According to r²SCAN + spin-orbit coupling, electrons in Cs4Sb2O5 in Cm has a Seebeck coefficient at 900 K and a carrier concentration of 1e+18 cm⁻³ of -758 μV/K, a Seebeck coefficient at 900 K and a carrier concentration of 1e+19 cm⁻³ of -559 μV/K, a Seebeck coefficient at 900 K and a carrier concentration of 1e+20 cm⁻³ of -362 μV/K and a Seebeck coefficient at 900 K and a carrier concentration of 1e+21 cm⁻³ of -171 μV/K.

At the HSE06 + spin-orbit coupling level, holes in AgScP2Se6 in P-31c shows a Seebeck coefficient at 900 K and a carrier concentration of 1e+18 cm⁻³ of 794 μV/K, a Seebeck coefficient at 900 K and a carrier concentration of 1e+19 cm⁻³ of 595 μV/K, a Seebeck coefficient at 900 K and a carrier concentration of 1e+20 cm⁻³ of 397 μV/K and a Seebeck coefficient at 900 K and a carrier concentration of 1e+21 cm⁻³ of 203 μV/K.

At the HSE06 + spin-orbit coupling level, electrons in HfSiSe in P4/nmm, no. 129 shows a Seebeck coefficient at 900 K and a carrier concentration of 1e+20 cm⁻³ of -3 μV/K.

At the r²SCAN + spin-orbit coupling level, holes in Ba2Y2O5 in P4/mmm, no. 123 shows a Seebeck coefficient at 900 K and a carrier concentration of 1e+18 cm⁻³ of 789 μV/K, a Seebeck coefficient at 900 K and a carrier concentration of 1e+19 cm⁻³ of 591 μV/K, a Seebeck coefficient at 900 K and a carrier concentration of 1e+20 cm⁻³ of 395 μV/K and a Seebeck coefficient at 900 K and a carrier concentration of 1e+21 cm⁻³ of 219 μV/K.

At the r²SCAN + spin-orbit coupling level, electrons in Bi3AsS6 in Cmc21, no. 36 (remark: The undoped crystal's own electrons and holes change the coefficient by 10 μV/K or more up to 10¹⁸ per cm³ at 900 K, and the second set's often at heavier doping and lower temperature too. Those values hang on the gap, and on giving electrons and holes the same relaxation time. r2SCAN usually makes a gap too narrow. HSE06 gives these bands a gap of 1.38 eV) shows a Seebeck coefficient at 900 K and a carrier concentration of 1e+18 cm⁻³ of -329 μV/K, a Seebeck coefficient at 900 K and a carrier concentration of 1e+19 cm⁻³ of -510 μV/K, a Seebeck coefficient at 900 K and a carrier concentration of 1e+20 cm⁻³ of -322 μV/K and a Seebeck coefficient at 900 K and a carrier concentration of 1e+21 cm⁻³ of -123 μV/K.

According to r²SCAN + spin-orbit coupling, electrons in Tl2Au2P2Se6 in C2/m, no. 12 (remark: The undoped crystal's own electrons and holes change the coefficient by 10 μV/K or more up to 10¹⁸ per cm³ at 900 K, and the second set's often at heavier doping and lower temperature too. Those values hang on the gap, and on giving electrons and holes the same relaxation time. r2SCAN usually makes a gap too narrow. HSE06 gives these bands a gap of 1.55 eV) has a Seebeck coefficient at 900 K and a carrier concentration of 1e+18 cm⁻³ of -601 μV/K, a Seebeck coefficient at 900 K and a carrier concentration of 1e+19 cm⁻³ of -416 μV/K, a Seebeck coefficient at 900 K and a carrier concentration of 1e+20 cm⁻³ of -231 μV/K and a Seebeck coefficient at 900 K and a carrier concentration of 1e+21 cm⁻³ of -86 μV/K.

At the HSE06 + spin-orbit coupling level, holes in Na3SnSi3O9F in C2/m (remark: The holes are so heavy that they may hop rather than move in bands, which the calculation assumes) shows a Seebeck coefficient at 900 K and a carrier concentration of 1e+18 cm⁻³ of 785 μV/K, a Seebeck coefficient at 900 K and a carrier concentration of 1e+19 cm⁻³ of 587 μV/K, a Seebeck coefficient at 900 K and a carrier concentration of 1e+20 cm⁻³ of 389 μV/K and a Seebeck coefficient at 900 K and a carrier concentration of 1e+21 cm⁻³ of 192 μV/K.

At the HSE06 hybrid DFT level, electrons in PrPdP in P63/mmc shows a Seebeck coefficient at 900 K and a carrier concentration of 1e+18 cm⁻³ of -19 μV/K, a Seebeck coefficient at 900 K and a carrier concentration of 1e+19 cm⁻³ of -19 μV/K, a Seebeck coefficient at 900 K and a carrier concentration of 1e+20 cm⁻³ of -20 μV/K and a Seebeck coefficient at 900 K and a carrier concentration of 1e+21 cm⁻³ of -27 μV/K.

According to HSE06 + spin-orbit coupling, holes in Tl2PbCr2O8 in R-3m, no. 166 has a Seebeck coefficient at 900 K and a carrier concentration of 1e+18 cm⁻³ of 807 μV/K, a Seebeck coefficient at 900 K and a carrier concentration of 1e+19 cm⁻³ of 609 μV/K, a Seebeck coefficient at 900 K and a carrier concentration of 1e+20 cm⁻³ of 411 μV/K and a Seebeck coefficient at 900 K and a carrier concentration of 1e+21 cm⁻³ of 212 μV/K.

At the HSE06 + spin-orbit coupling level, electrons in β-AgBiSe2 shows a Seebeck coefficient at 900 K and a carrier concentration of 1e+18 cm⁻³ of 105 μV/K, a Seebeck coefficient at 900 K and a carrier concentration of 1e+19 cm⁻³ of -59 μV/K, a Seebeck coefficient at 900 K and a carrier concentration of 1e+20 cm⁻³ of -184 μV/K and a Seebeck coefficient at 900 K and a carrier concentration of 1e+21 cm⁻³ of -95 μV/K.

At the HSE06 + spin-orbit coupling level, electrons in Y3AlO6 in R-3, no. 148 shows a Seebeck coefficient at 900 K and a carrier concentration of 1e+18 cm⁻³ of -794 μV/K, a Seebeck coefficient at 900 K and a carrier concentration of 1e+19 cm⁻³ of -596 μV/K, a Seebeck coefficient at 900 K and a carrier concentration of 1e+20 cm⁻³ of -398 μV/K and a Seebeck coefficient at 900 K and a carrier concentration of 1e+21 cm⁻³ of -200 μV/K.

According to r²SCAN + spin-orbit coupling, electrons in Cs2(N3)Br in P4/mbm has a Seebeck coefficient at 900 K and a carrier concentration of 1e+18 cm⁻³ of -621 μV/K, a Seebeck coefficient at 900 K and a carrier concentration of 1e+19 cm⁻³ of -424 μV/K, a Seebeck coefficient at 900 K and a carrier concentration of 1e+20 cm⁻³ of -238 μV/K and a Seebeck coefficient at 900 K and a carrier concentration of 1e+21 cm⁻³ of -110 μV/K.

According to HSE06 hybrid DFT, holes in β-GeS2 in P21/c has a Seebeck coefficient at 900 K and a carrier concentration of 1e+18 cm⁻³ of 742 μV/K, a Seebeck coefficient at 900 K and a carrier concentration of 1e+19 cm⁻³ of 543 μV/K, a Seebeck coefficient at 900 K and a carrier concentration of 1e+20 cm⁻³ of 345 μV/K and a Seebeck coefficient at 900 K and a carrier concentration of 1e+21 cm⁻³ of 150 μV/K.

According to r²SCAN + spin-orbit coupling, holes in La3YSc4O12 in Pm has a Seebeck coefficient at 900 K and a carrier concentration of 1e+18 cm⁻³ of 846 μV/K, a Seebeck coefficient at 900 K and a carrier concentration of 1e+19 cm⁻³ of 648 μV/K, a Seebeck coefficient at 900 K and a carrier concentration of 1e+20 cm⁻³ of 450 μV/K and a Seebeck coefficient at 900 K and a carrier concentration of 1e+21 cm⁻³ of 253 μV/K.

At the HSE06 + spin-orbit coupling level, electrons in wurtzite GaP in P63mc, no. 186 shows a Seebeck coefficient at 900 K and a carrier concentration of 1e+18 cm⁻³ of -744 μV/K, a Seebeck coefficient at 900 K and a carrier concentration of 1e+19 cm⁻³ of -546 μV/K, a Seebeck coefficient at 900 K and a carrier concentration of 1e+20 cm⁻³ of -348 μV/K and a Seebeck coefficient at 900 K and a carrier concentration of 1e+21 cm⁻³ of -158 μV/K.

At the HSE06 + spin-orbit coupling level, electrons in GeSb2Te4 in R3m shows a Seebeck coefficient at 900 K and a carrier concentration of 1e+18 cm⁻³ of 15 μV/K, a Seebeck coefficient at 900 K and a carrier concentration of 1e+19 cm⁻³ of 2 μV/K, a Seebeck coefficient at 900 K and a carrier concentration of 1e+20 cm⁻³ of -85 μV/K and a Seebeck coefficient at 900 K and a carrier concentration of 1e+21 cm⁻³ of -112 μV/K.

According to HSE06 + spin-orbit coupling, electrons in Zn2SiO4 in I-42m, no. 121 has a Seebeck coefficient at 900 K and a carrier concentration of 1e+18 cm⁻³ of -513 μV/K, a Seebeck coefficient at 900 K and a carrier concentration of 1e+19 cm⁻³ of -317 μV/K and a Seebeck coefficient at 900 K and a carrier concentration of 1e+20 cm⁻³ of -139 μV/K.

At the HSE06 + spin-orbit coupling level, holes in C2H4AgN5O5 in Cc, no. 9 (remark: The holes are so heavy that they may hop rather than move in bands, which the calculation assumes) shows a Seebeck coefficient at 900 K and a carrier concentration of 1e+18 cm⁻³ of 819 μV/K, a Seebeck coefficient at 900 K and a carrier concentration of 1e+19 cm⁻³ of 620 μV/K, a Seebeck coefficient at 900 K and a carrier concentration of 1e+20 cm⁻³ of 422 μV/K and a Seebeck coefficient at 900 K and a carrier concentration of 1e+21 cm⁻³ of 222 μV/K.

According to r²SCAN + spin-orbit coupling, holes in Cs4CaMg3F12 in R-3m, no. 166 (remark: The holes are so heavy that they may hop rather than move in bands, which the calculation assumes) has a Seebeck coefficient at 900 K and a carrier concentration of 1e+18 cm⁻³ of 891 μV/K, a Seebeck coefficient at 900 K and a carrier concentration of 1e+19 cm⁻³ of 693 μV/K, a Seebeck coefficient at 900 K and a carrier concentration of 1e+20 cm⁻³ of 494 μV/K and a Seebeck coefficient at 900 K and a carrier concentration of 1e+21 cm⁻³ of 296 μV/K.

According to r²SCAN + spin-orbit coupling, electrons in Ba5BiSbO2 in P4/mmm, no. 123 (remark: The undoped crystal's own electrons and holes change the coefficient by 10 μV/K or more up to 10¹⁸ per cm³ at 600 K and up to 10¹⁹ at 900 K, and the second set's often at heavier doping and lower temperature too. Those values hang on the gap, and on giving electrons and holes the same relaxation time. r2SCAN usually makes a gap too narrow. HSE06 gives these bands a gap of 0.52 eV) has a Seebeck coefficient at 900 K and a carrier concentration of 1e+18 cm⁻³ of -86 μV/K, a Seebeck coefficient at 900 K and a carrier concentration of 1e+19 cm⁻³ of -235 μV/K and a Seebeck coefficient at 900 K and a carrier concentration of 1e+20 cm⁻³ of -134 μV/K.

At the r²SCAN + spin-orbit coupling level, holes in Hf2TiO6 in P42/mnm, no. 136 shows a Seebeck coefficient at 900 K and a carrier concentration of 1e+18 cm⁻³ of 728 μV/K, a Seebeck coefficient at 900 K and a carrier concentration of 1e+19 cm⁻³ of 530 μV/K, a Seebeck coefficient at 900 K and a carrier concentration of 1e+20 cm⁻³ of 334 μV/K and a Seebeck coefficient at 900 K and a carrier concentration of 1e+21 cm⁻³ of 153 μV/K.

According to HSE06 + spin-orbit coupling, holes in Ba3P6O6N8 in P-3, no. 147 has a Seebeck coefficient at 900 K and a carrier concentration of 1e+18 cm⁻³ of 692 μV/K, a Seebeck coefficient at 900 K and a carrier concentration of 1e+19 cm⁻³ of 493 μV/K, a Seebeck coefficient at 900 K and a carrier concentration of 1e+20 cm⁻³ of 295 μV/K and a Seebeck coefficient at 900 K and a carrier concentration of 1e+21 cm⁻³ of 101 μV/K.

According to HSE06 + spin-orbit coupling, electrons in AuSiAs in C2 has a Seebeck coefficient at 900 K and a carrier concentration of 1e+18 cm⁻³ of -254 μV/K, a Seebeck coefficient at 900 K and a carrier concentration of 1e+19 cm⁻³ of -465 μV/K, a Seebeck coefficient at 900 K and a carrier concentration of 1e+20 cm⁻³ of -284 μV/K and a Seebeck coefficient at 900 K and a carrier concentration of 1e+21 cm⁻³ of -117 μV/K.

According to r²SCAN + spin-orbit coupling, electrons in PbSnTe2 in R3m (remark: The undoped crystal's own electrons and holes change the coefficient by 10 μV/K or more up to 10¹⁹ per cm³ at 300 K, up to 10²⁰ at 600 K and up to 10²⁰ at 900 K, and the second set's often at heavier doping and lower temperature too. Those values hang on the gap, and on giving electrons and holes the same relaxation time. r2SCAN usually makes a gap too narrow. HSE06 gives these bands a gap of 0.16 eV) has a Seebeck coefficient at 900 K and a carrier concentration of 1e+18 cm⁻³ of -49 μV/K, a Seebeck coefficient at 900 K and a carrier concentration of 1e+19 cm⁻³ of -62 μV/K, a Seebeck coefficient at 900 K and a carrier concentration of 1e+20 cm⁻³ of -144 μV/K and a Seebeck coefficient at 900 K and a carrier concentration of 1e+21 cm⁻³ of -84 μV/K.

At the r²SCAN + spin-orbit coupling level, holes in chalcopyrite MgSnSb2 (remark: The undoped crystal's own electrons and holes change the coefficient by 10 μV/K or more up to 10¹⁹ per cm³ at 900 K, and the second set's often at heavier doping and lower temperature too. Those values hang on the gap, and on giving electrons and holes the same relaxation time. r2SCAN usually makes a gap too narrow. HSE06 gives these bands a gap of 0.85 eV) shows a Seebeck coefficient at 900 K and a carrier concentration of 1e+18 cm⁻³ of 176 μV/K, a Seebeck coefficient at 900 K and a carrier concentration of 1e+19 cm⁻³ of 386 μV/K, a Seebeck coefficient at 900 K and a carrier concentration of 1e+20 cm⁻³ of 214 μV/K and a Seebeck coefficient at 900 K and a carrier concentration of 1e+21 cm⁻³ of 85 μV/K.

According to r²SCAN + spin-orbit coupling, holes in Cd2GeAs4 in Pnma, no. 62 (remark: The undoped crystal's own electrons and holes change the coefficient by 10 μV/K or more up to 10¹⁸ per cm³ at 600 K and up to 10¹⁹ at 900 K, and the second set's often at heavier doping and lower temperature too. Those values, of which some even have their sign reversed, hang on the gap, and on giving electrons and holes the same relaxation time. r2SCAN usually makes a gap too narrow. HSE06 gives these bands a gap of 0.66 eV) has a Seebeck coefficient at 900 K and a carrier concentration of 1e+18 cm⁻³ of -114 μV/K, a Seebeck coefficient at 900 K and a carrier concentration of 1e+19 cm⁻³ of 185 μV/K, a Seebeck coefficient at 900 K and a carrier concentration of 1e+20 cm⁻³ of 217 μV/K and a Seebeck coefficient at 900 K and a carrier concentration of 1e+21 cm⁻³ of 94 μV/K.

According to r²SCAN + spin-orbit coupling, electrons in Y2ScN3 in P-3m1, no. 164 (remark: The undoped crystal's own electrons and holes change the coefficient by 10 μV/K or more up to 10¹⁸ per cm³ at 600 K and up to 10¹⁹ at 900 K, and the second set's often at heavier doping and lower temperature too. Those values hang on the gap, and on giving electrons and holes the same relaxation time. r2SCAN usually makes a gap too narrow. HSE06 gives these bands a gap of 0.98 eV) has a Seebeck coefficient at 900 K and a carrier concentration of 1e+18 cm⁻³ of -167 μV/K, a Seebeck coefficient at 900 K and a carrier concentration of 1e+19 cm⁻³ of -294 μV/K, a Seebeck coefficient at 900 K and a carrier concentration of 1e+20 cm⁻³ of -202 μV/K and a Seebeck coefficient at 900 K and a carrier concentration of 1e+21 cm⁻³ of -69 μV/K.

At the r²SCAN + spin-orbit coupling level, electrons in Ag2PdP2O7 in C2/c, no. 15 shows a Seebeck coefficient at 900 K and a carrier concentration of 1e+18 cm⁻³ of -742 μV/K, a Seebeck coefficient at 900 K and a carrier concentration of 1e+19 cm⁻³ of -547 μV/K, a Seebeck coefficient at 900 K and a carrier concentration of 1e+20 cm⁻³ of -348 μV/K and a Seebeck coefficient at 900 K and a carrier concentration of 1e+21 cm⁻³ of -147 μV/K.

At the HSE06 + spin-orbit coupling level, electrons in alpha-Na2PtO3 shows a Seebeck coefficient at 900 K and a carrier concentration of 1e+18 cm⁻³ of -758 μV/K, a Seebeck coefficient at 900 K and a carrier concentration of 1e+19 cm⁻³ of -560 μV/K, a Seebeck coefficient at 900 K and a carrier concentration of 1e+20 cm⁻³ of -362 μV/K and a Seebeck coefficient at 900 K and a carrier concentration of 1e+21 cm⁻³ of -171 μV/K.

According to r²SCAN + spin-orbit coupling, electrons in Ag2HgGeTe3S in Cm, no. 8 (remark: The undoped crystal's own electrons and holes change the coefficient by 10 μV/K or more up to 10¹⁸ per cm³ at 600 K and up to 10¹⁹ at 900 K, and the second set's often at heavier doping and lower temperature too. Those values hang on the gap, and on giving electrons and holes the same relaxation time. r2SCAN usually makes a gap too narrow. HSE06 gives these bands a gap of 0.62 eV) has a Seebeck coefficient at 900 K and a carrier concentration of 1e+18 cm⁻³ of -153 μV/K, a Seebeck coefficient at 900 K and a carrier concentration of 1e+19 cm⁻³ of -233 μV/K, a Seebeck coefficient at 900 K and a carrier concentration of 1e+20 cm⁻³ of -185 μV/K and a Seebeck coefficient at 900 K and a carrier concentration of 1e+21 cm⁻³ of -57 μV/K.

At the HSE06 + spin-orbit coupling level, holes in LaCuW2O8 in P-1, no. 2 shows a Seebeck coefficient at 900 K and a carrier concentration of 1e+18 cm⁻³ of 779 μV/K, a Seebeck coefficient at 900 K and a carrier concentration of 1e+19 cm⁻³ of 581 μV/K, a Seebeck coefficient at 900 K and a carrier concentration of 1e+20 cm⁻³ of 382 μV/K and a Seebeck coefficient at 900 K and a carrier concentration of 1e+21 cm⁻³ of 182 μV/K.

At the HSE06 + spin-orbit coupling level, electrons in La4O4Se3 in Amm2, no. 38 shows a Seebeck coefficient at 900 K and a carrier concentration of 1e+18 cm⁻³ of -646 μV/K, a Seebeck coefficient at 900 K and a carrier concentration of 1e+19 cm⁻³ of -449 μV/K, a Seebeck coefficient at 900 K and a carrier concentration of 1e+20 cm⁻³ of -259 μV/K and a Seebeck coefficient at 900 K and a carrier concentration of 1e+21 cm⁻³ of -93 μV/K.